PBEsol, with HSE06's band energies predicts that MgTe (F-43m, cubic) has an acoustic phonons' share of the holes' resistance, to the nearest 5% of 15 %, a momentum relaxation time of holes of 19 fs, a hole mobility from full matrix elements, along the best axis of 35 cm²/(V s), a size of the Seebeck coefficient with 10¹⁸ holes per cm³, by that model of 490 μV/K, a holes' density-of-states mass on HSE06's bands of 1.47 mₑ and a weighted hole mobility, the mobility times the density-of-states mass to the power 3/2 of 62 cm²/(V s).